DFT results

| compound | space group | method | result |
|---|---|---|---|
| VRu2P | Cmcm, no. 63 | r2SCAN | mean Bader basin volume (V) 9.4 Å³; mean Bader basin volume (Ru) 15.1 Å³; mean Bader basin volume (P) 12.6 Å³ |
| Y6GaSe3S2 | C2/m | r2SCAN | mean Bader basin volume (Y) 16.0 Å³; mean Bader basin volume (Ga) 33.2 Å³; mean Bader basin volume (Se) 32.0 Å³; mean Bader basin volume (S) 28.1 Å³ |
| C14H11BrO2S | P21, no. 4 | r²SCAN+rVV10 | mean Bader basin volume (C) 10.3 Å³; mean Bader basin volume (H) 6.2 Å³; mean Bader basin volume (O) 15.3 Å³; mean Bader basin volume (S) 22.5 Å³; mean Bader basin volume (Br) 34.2 Å³ |
| LaYAgGa | F-43m, no. 216 | r2SCAN | mean Bader basin volume (La) 23.9 Å³; mean Bader basin volume (Y) 18.3 Å³; mean Bader basin volume (Ag) 29.1 Å³; mean Bader basin volume (Ga) 31.4 Å³ |
| FrAm2F8 | C2/m, no. 12 | r2SCAN | mean Bader basin volume (Fr) 35.6 Å³; mean Bader basin volume (Am) 15.9 Å³; mean Bader basin volume (F) 14.4 Å³ |
| BaCaZnSn | F-43m | r2SCAN | mean Bader basin volume (Ba) 28.6 Å³; mean Bader basin volume (Ca) 17.2 Å³; mean Bader basin volume (Zn) 32.5 Å³; mean Bader basin volume (Sn) 49.4 Å³ |
| Hg2P2Se6 | C2/c, no. 15 | r²SCAN+rVV10 | mean Bader basin volume (Hg) 23.7 Å³; mean Bader basin volume (P) 15.0 Å³; mean Bader basin volume (Se) 29.5 Å³ |
| AgPbInF6 | P42nm, no. 102 | r2SCAN | mean Bader basin volume (Ag) 21.1 Å³; mean Bader basin volume (Pb) 22.7 Å³; mean Bader basin volume (In) 11.4 Å³; mean Bader basin volume (F) 16.5 Å³ |
| TlPu2F8 | C2/m, no. 12 | r²SCAN+U | mean Bader basin volume (Tl) 27.6 Å³; mean Bader basin volume (Pu) 16.1 Å³; mean Bader basin volume (F) 14.2 Å³ |
| Sr2Au4Zn5 | Fmmm, no. 69 | r2SCAN | mean Bader basin volume (Sr) 19.5 Å³; mean Bader basin volume (Au) 26.0 Å³; mean Bader basin volume (Zn) 16.9 Å³ |
| kesterite Ag2ZnGeS4 | - | r2SCAN | mean Bader basin volume (Ag) 21.8 Å³; mean Bader basin volume (Zn) 13.2 Å³; mean Bader basin volume (Ge) 13.0 Å³; mean Bader basin volume (S) 25.5 Å³ |
| ZrPd14Au | P4/mmm | r2SCAN | mean Bader basin volume (Zr) 12.1 Å³; mean Bader basin volume (Pd) 15.5 Å³; mean Bader basin volume (Au) 17.0 Å³ |